Q: What does HSE06 give for N on O's site in rhombohedral YOF [R-3m]?
A: The acceptor ionization energy (0/−1) is 2.51 eV and the transition level ε(0/−1) measured down from the CBM is 4.13 eV.

Q: What does r²SCAN+rVV10 give for rhombohedral Ba4 O3 [R3̄m] (remark: elastically unstable)?
A: The elastic constant C11 is 79.3 GPa, the elastic constant C12 is 32.2 GPa, the elastic constant C13 is 24.6 GPa, the elastic constant C33 is 73.6 GPa, the elastic constant C44 is -0.5 GPa and the elastic constant C14 is -0.3 GPa.

Q: What does r²SCAN+rVV10 give for monoclinic As4 Ce1 Cs2 In2 [C2/m]?
A: The mean atoms-in-molecules (AIM) charge on Cs is 0.74 e, the mean atoms-in-molecules (AIM) charge on Ce is 1.64 e, the mean atoms-in-molecules (AIM) charge on In is 0.66 e and the mean atoms-in-molecules (AIM) charge on As is -1.11 e.

Q: What does r2SCAN give for tetragonal Ru1 Ti2 Zn1 [P4/mmm]?
A: The optical reflectivity R at 450 nm is 52 %, the optical reflectivity R at 550 nm is 59 %, the optical reflectivity R at 633 nm is 54 % and the optical reflectivity R at 650 nm is 54 %.

Task: estimate the r²SCAN+rVV10 result for non-crystalline Sb₉Te₅₄Se₃₇.
Answer: mass density (ρ) 5.374 g/cm3, E 17.992 GPa, average CN 2.229 and average distance between bonded atoms 2.686 Å

Task: estimate the HSE06 result for AgErS2 [R-3m].
Answer: maximum spin magnetic moment on a single atom 2.959 μ_B

Task: estimate the r²SCAN+U result for monoclinic Ge2 O6 V1 [C2/c].
Answer: calculated energy band gap 1.14 eV

Task: estimate the r²SCAN+U+rVV10 result for CaCo4(TeO3)4Cl2 [C2/c].
Answer: compression modulus 43 GPa

Q: What does r2SCAN give for tetragonal Pt2 Rh1 Zn3 [P4/mmm]?
A: The hyperbolic bandwidth is 0.00 eV and the average interband contribution to Im(ε) in the 800–2500 nm range is 33.

Task: estimate the PBEsol result for tetragonal ordered Cr₂In₀.₅Ga₀.₅ [P4/nmm] (remark: doubtful).
Answer: density of states N(E) averaged over approximately EF ± 0.4 eV 0.793 states/eV per atom, spin polarization near the Fermi level 2.28 % and maximum spin magnetic moment on a single atom 0.771 μ_B

Q: What does r2SCAN give for tetragonal Mg1 Rh1 Sr1 [I4/mmm]?
A: The ε′(633 nm) is -4.5 and the imaginary part of the dielectric constant at a wavelength of 633 nm is 12.

Task: estimate the r²SCAN and r²SCAN+rVV10 result for orthorhombic P2 S6 Ti1 [Fdd2] (remark: signs depend on the cell's orientation).
Answer: linear electrooptic coefficient r23 (electronic only) 5.09 pm/V, linear electrooptic coefficient r33 (electronic only) -3.48 pm/V, linear electrooptic coefficient r42 (electronic only) 3.94 pm/V, linear electrooptic coefficient r13 (electronic only) 1.27 pm/V and linear electrooptic coefficient r51 (electronic only) 0.79 pm/V

Task: estimate the r²SCAN+rVV10 result for orthorhombic Ba1 Ca1 Mg1 P1 Sb1 [Cmc2₁] (300 K).
Answer: frequency at 50% cumulative lattice thermal conductivity 40 cm^-1 and frequency at 90% cumulative lattice thermal conductivity 136 cm^-1

Task: estimate the r²SCAN+rVV10 result for triclinic F2 O6 Rh1 S2 [P1̄].
Answer: effective mass of electrons at an angle of 12° to the crystallographic a axis 7.9 m₀ and effective electron mass at 11° to the [111] direction 13 m₀

Q: What does AMSET without the carriers' screening of phonons (r²SCAN's bands fitted to HSE06's, with spin-orbit coupling) give for CuZnAuSiTe4 [I-4] (temperature: 600, bands: hse06, carriers: electrons, doping: 19)?
A: The intrinsic electron–polar-phonon scattering rate at 600 K is 26.3 per ps and the thermoelectric power from AMSET for 10¹⁹ electrons/cm³ at 600 K is -278 μV K⁻¹.

Task: estimate the r²SCANh result for orthorhombic Co1 O6 Pt3 [Cmmm] (at a pressure of 2 GPa) (remark: not the ground state).
Answer: maximum spin magnetic moment on a single atom 2.716 μ_B

Task: estimate the HSE06 result for CrPaTe4 [C2/m].
Answer: calculated energy band gap 1.36 eV

Task: estimate the r²SCAN with HSE06 band edges result for a Cl vacancy (V(Cl)) in hexagonal calcium hydroxychloride [P6₃mc] (remark: further charges may be stable).
Answer: zero-phonon line (ZPL) for hole capture at q = 0 5.16 eV, Franck-Condon shift dFC for capture of a hole by a center of charge 0 1.18 eV, avg. phonon energy (h⁺ capture at q = 0) 52 meV, lower bound on the Huang–Rhys factor S for hole capture in charge state 0 22.8, classical nonradiative hole-trapping barrier (defect charge 0 before capture) 3.37 eV and luminescence peak if a centre of charge 0 captures a hole radiatively 3.99 eV

Task: estimate the r2SCAN result for rhombohedral aluminum sulfide [R3̄c].
Answer: effective LO phonon energy ħω_LO 56 meV

Q: What does HSE06 give for tetragonal CaCoCmO₄ [I4mm]?
A: The largest absolute value of the integrated magnetization in a Cm atomic sphere is 6.35 μ_B.

Q: What does r²SCAN+rVV10 give for tetragonal Cu2 Fe1 Pt1 [P4/mmm]?
A: The net magnetic moment μ is 0.90 Bohr magnetons per atom.

Q: What does r²SCAN+rVV10 give for trigonal As2 Cd2 Pb1 [P3̄m1]?
A: The per-atom electron population of the occupied Cd(4d) states is 10, the centroid of the occupied Cd 4d PDOS (EF = 0) is -9.17 eV, the per-atom electron population of the occupied Pb(6s) states is 1.9, the centroid of the occupied Pb 6s PDOS (EF = 0) is -7.99 eV, the per-atom electron population of the occupied Pb(6p) states is 1.8 and the per-atom electron population of the occupied As(4s) states is 1.8.

Q: What does r²SCAN+U give for MnVO₃-II?
A: The b-axis hole effective mass is 3.1 m₀, the effective hole mass parallel to a is 4.2 m₀ and the effective mass of holes in the c direction is 10 m₀.

Task: estimate the r²SCAN+rVV10 result for tetragonal Ca2 In1 O1 Sr1 [P4/mmm].
Answer: average interband contribution to Im(ε) in the 800–2500 nm range 3.5

Task: estimate the r²SCAN+rVV10 result for amorphous Si53Al47 oxynitride with 25% N (remark: a learned potential made the glass).
Answer: mass density (ρ) 2.82 g/cm3

Q: What does r²SCAN+rVV10 give for rhombohedral Fe₂O₃(011̄2) with an orthorhombic RbO(011) overlayer?
A: The W_sep is 0.569 J/m2, the shortest interatomic distance across the interface is 2.76 Å and the interface dipole Δ is -2.98 eV.

Task: estimate the r²SCAN+rVV10 with HSE06 band edges result for the orthorhombic SrZrO₃(001)/tetragonal InGaP₂(100) [zincblende (110)] heterojunction.
Answer: VBO (SrZrO₃ − InGaP₂) -2.88 eV and CBO (SrZrO₃ − InGaP₂) 0.64 eV

Task: estimate the r²SCAN+rVV10 result for rhombohedral Na3 S3 Sb1 Se1 [R3c].
Answer: calculated energy band gap 2.10 eV

Q: What does PET-OMat-S (machine-learned potential) give for tetragonal As1 Cr1 Pt5 [P4/mmm]?
A: The volume per atom is 16.0 Å^3/atom.

Q: What does r²SCAN+rVV10 give for tetragonal Bi1 Ga1 In2 [P4/mmm]?
A: The shortest In–Ga distance is 3.06 Å and the shortest In–Bi distance is 3.40 Å.

Q: What does r2SCAN give for tetragonal Ga3 La1 Zn1 [I4̄m2]?
A: The volume per atom is 19.8 Å^3/atom.

Task: estimate the r²SCAN+rVV10 result for TiTeSe [P21/m].
Answer: ωp 1.81 eV, root mean square (RMS) electron velocity on the Fermi surface 3.46 ×10⁵ m/s, resistivity–mean free path product (ρλ) 57.3 ×10⁻¹⁶ Ω m², lowest Drude plasma frequency 0.79 eV, ωp,max 2.20 eV and electrical resistivity times electron mean free path (ρ·λ) for transport along the best axis 41.2 ×10⁻¹⁶ Ω m²